Formula  Space group  Theory  Result
corundum-type Ti<sub>2</sub>O<sub>3</sub>  R-3c, no. 167  GGA-PBEsol  volume of the unit cell (hexagonal axes, Z = 6) 307.0 Å³
Sr-Tl compound Sr<sub>3</sub>Tl  P4/mmm, no. 123  HSE12s  volume of the unit cell (4 atoms) 182.2 Å³; volume per atom 45.54 Å³
SrCa2Br6  P321  r²SCAN+rVV10  volume of the unit cell (Z = 3) 902.3 Å³
LiFeGeO<sub>4</sub>  Imma, no. 74  r²SCAN+U  volume of the unit cell 285.0 Å³; number of atoms in the cell 28
CaAgCuSi<sub>2</sub> (calcium silver copper silicide)  F222, no. 22  PET-OMAD-S (machine-learned potential)  volume of the unit cell (Z = 4) 343.3 Å³
K<sub>2</sub>BaHgF<sub>6</sub> (potassium barium mercury fluoride)  P2<sub>1</sub>/c, no. 14  r²SCAN  volume of the unit cell (Z = 2) 384.0 Å³; volume per atom 19.20 Å³
Ta<sub>4</sub>SiCN<sub>2</sub>  Pmm2, no. 25  GGA-PBEsol  volume of the unit cell (Z = 1) 98.00 Å³; volume per atom 12.25 Å³
HfMoSn<sub>3</sub>Se<sub>10</sub> (hafnium molybdenum tin selenide)  Cm, no. 8  rev-vdW-DF2  volume of the unit cell 766.1 Å³; number of formula units Z 2
ScIn<sub>3</sub>C<sub>3</sub> (scandium indium carbide)  P-6m2, no. 187  r²SCAN  volume of the unit cell (7 atoms) 125.1 Å³
ordered Ag<sub>2</sub>Te<sub>0.5</sub>Se<sub>2.5</sub>  P1, no. 1  r²SCAN+rVV10  volume of the unit cell 236.3 Å³; number of atoms in the cell 10
BeHg<sub>3</sub>TeS<sub>3</sub>  Amm2, no. 38  mBEEF  volume of the unit cell 399.5 Å³; number of atoms in the cell 16
Nb<sub>3</sub>C (niobium carbide)  Cmcm, no. 63  r²SCAN  volume of the unit cell (16 atoms) 231.4 Å³
NiMn<sub>2</sub>Cr<sub>2</sub>O<sub>8</sub> (nickel manganese chromium oxide)  P1, no. 1  r²SCAN  volume of the unit cell (Z = 1) 123.4 Å³
La<sub>3</sub>CuBr<sub>3</sub> (lanthanum copper bromide)  Pm-3m, no. 221  r²SCAN+rVV10  volume of the unit cell 222.0 Å³; number of atoms in the cell 7
LaBiTe (lanthanum bismuth telluride)  P4/nmm, no. 129  vdW-DF-cx  volume of the unit cell 191.9 Å³; number of atoms in the cell 6
Na<sub>2</sub>IrF<sub>6</sub> (sodium iridium fluoride)  P-31m, no. 162  r²SCAN  volume of the unit cell (9 atoms) 118.8 Å³